Calculated properties

SnO (P4/nmm), N migration by the interstitial mechanism, tetragonal, charge -1 by DFT-HSE06 (remark: In r2SCAN a form with the displaced host atom further from the guest, or the host further rearranged, lies up to 0.5 eV below the lowest compact form) => barrier to migration along the (0 0 1) plane 1.62 eV
GaAl₄P₂N₃ (C2) by DFT-PBEsol => calculated Eg^dir 1.580 eV
(1 0 0) SrAg₄ surface (I4/mmm), 6.4 Å thin film by DFT-HSE06 => work function φ 3.47 eV
CeB₂C (R-3m) by DFT-r2SCAN => elastic modulus c11 399 GPa, elastic modulus c12 56.9 GPa, elastic modulus c13 61.9 GPa, elastic modulus c33 268 GPa, elastic modulus c44 91.8 GPa, elastic modulus c14 0.0 GPa
Mg₃Ni₆Si₅ (Pmmn) by DFT-r2SCAN => mean atomic volume 13.0 Å³/atom
RbSnSbTe₃ (P2₁/m) by r2SCAN+rVV10 => electric field gradient Vzz at Sb -2.50 ×10²¹ V/m², EFG asymmetry parameter η at the Sb site 0.67, Sb quadrupolar coupling magnitude 32.8 MHz, Sb NQR frequency ν_NQR (highest line) 9.17 MHz
BiInS₃ (P2₁/m) by HSE06+SOC => Seebeck coefficient S (undoped, DOS scattering, 900 K) -711 uV/K
NpB₁₂ (Fm-3m) by DFT-r2SCAN => λ at the reflectance dip 510 nm, dip reflectance 41 %
La₆Ac₂O₁₀NF (P2/m), spin polarisation off by DFT-r2SCAN => mass density 7.17 g/cm3, E_coh 6.73 eV/atom
1L-SnS/1L-GeS by r2SCAN+rVV10 => adhesion energy 20.52 meV Å⁻², vertical distance between the layers 3.182 Å, interlayer dipole step -0.076 eV
LiBa₂LaTe₄ (P2/m) by r2SCAN+rVV10 => valence-band separation Ev1 − Ev2 0.00 eV
CaTaO₂N (Pmc2₁) by BEEF-vdW => ΔEf -2.42 eV/atom
NH₅VSe₂O₇ (P2₁/m) by r2SCAN+U => largest on-site spin moment (sphere-integrated) 0.72 μ_B
Li2CeUF8 (I-4) by DFT-HSE06 => calculated direct gap Eg^dir 2.64 eV
orthorhombic RuAs₂(010) deposited on orthorhombic MgB₇(001) by r2SCAN+rVV10 => ideal work of separation (W_sep) 2.19 J m⁻², shortest interfacial contact distance 2.00 Å, dipole potential step across the interface 0.47 eV
Li₂TiIr₂ZnGa₂ (P-4m2) by DFT-r2SCAN => mean Bader basin volume V_Bader of Li 3.1 Å3, mean Bader basin volume V_Bader of Ti 10.4 Å3, mean Bader basin volume V_Bader of Ir 24.9 Å3, mean Bader basin volume V_Bader of Zn 13.7 Å3, mean Bader basin volume V_Bader of Ga 15.1 Å3
Pb2Zn3S4Se (R3m) by PET-MAD-S 1.6 (machine-learned potential) => mean atomic volume 25.3 Å³/atom
RbPuSe₄ (P4/nbm) by r2SCAN+rVV10 shifted to the HSE06 gap => n(E ⊥ c) at 589 nm 2.74, refractive index nc at 589 nm 2.32
GeAsP (C2) by r2SCAN and r2SCAN+rVV10 => low-frequency dielectric constant 9.6
Ba2CoNpO6 (Fm-3m) by r2SCAN+U => occupation n_5p per Ba atom 5.9, barium 5p band centre (filled states only, valence band top at zero) -11.24 eV, occupation n_3d per Co atom 7.1, cobalt 3d band centre (filled states only, valence band top at zero) -2.55 eV, occupation n_6d per Np atom 1.8, neptunium 6d band centre (filled states only, valence band top at zero) -3.58 eV
LaFe₂GeN (Cmcm) by DFT-HSE06 => calculated bandgap 0.00 eV
KAgPuS₃ (P2₁/m) by DFT-HSE06 => calculated bandgap 1.05 eV
A-type La₂O₃, vacancy-silicon pair (V_O–Si_La) by DFT-HSE06 => (+3/+2) CTL above the VBM 3.79 eV, (+3/+2) CTL below the CBM 1.52 eV, (+2/+1) CTL above the VBM 4.01 eV, (+2/+1) CTL below the CBM 1.30 eV, (+1/-1) CTL above the VBM 4.64 eV, (+1/-1) CTL below the CBM 0.67 eV
LaIr₂Si (Cmcm) by DFT-r2SCAN => ε″ (interband, 0.5 eV) 24, ε″ (interband, 0.75 eV) 23, ε″ (interband, 1 eV) 24, ε″ (interband, 1.25 eV) 29, ε″ (interband, 1.5 eV) 31, ε″ (interband, 2 eV) 20
Mg₃BN₃ (P4/mmm), +2.4% uniaxial strain parallel to [001] by DFT-PBEsol => lowest Γ-point phonon frequency excluding acoustic modes (imaginary reported as negative) 146.4 1/cm, κl,avg (300 K) 14.93 W/mK, basal-plane (⊥ c) lattice thermal conductivity at T = 300 K 17.20 W/mK, κL,c(300 K) 10.39 W/mK, mean κ_lat of the monoisotopic crystal at T = 300 K 15.32 W/mK
pyrite PtN₂, substitutional bismuth impurity at the platinum site, 1/8 substitution by DFT-HSE06 => calculated largest spacing between adjacent energy levels near the Fermi level 0.831 eV, calculated highest occupied to lowest unoccupied eigenvalue gap 0.279 eV, net spin magnetic moment per cell 0.996 μ_B, maximum local spin moment 0.101 μ_B
WGa₄ (Im-3m) by DFT-r2SCAN => mean Bader basin volume V_Bader of W 19.7 Å3, mean Bader basin volume V_Bader of Ga 20.0 Å3
mu-Ta₇Co₆, +3% uniaxial strain parallel to [0001] by DFT-r2SCAN => mean atomic volume 14.3 Å³/atom
Sr₂Pt₄InSb₃ (P-4m2) by DFT-r2SCAN => worst-axis resistivity scaling figure of merit ρ0 × λ 24.8 ×10⁻¹⁶ Ω m²
C40 TaGe₂ by DFT-r2SCAN => resistivity temperature coefficient α at 300 K 0.36 % per K, resistivity ρ at T = 77 K 7.0 μΩ cm, 8 nm wire resistivity at 300 K along the best of three axes 56 μΩ cm, current-weighted electron mean free path at 300 K 5.2 nm, Drude scattering time τ at 300 K 7.4 fs, carrier thermal conductivity at 300 K according to the Wiedemann–Franz law 17 W/mK
CaPtAuAl2 (P4/nmm), (100) surface, 4.3 Å film by DFT-PBEsol => work function φ 3.30 eV
PdIrTe₄ (P2/m) by r2SCAN+rVV10 => elastic modulus c44 32.6 GPa, elastic modulus c55 29.2 GPa, elastic modulus c66 25.9 GPa, elastic modulus c15 5.8 GPa, elastic modulus c25 -7.9 GPa, elastic modulus c35 24.1 GPa